Within DFT-HSE06, La2ScCl9 (space group P63, #173) is found to have a net moment of 0.00 μB per atom.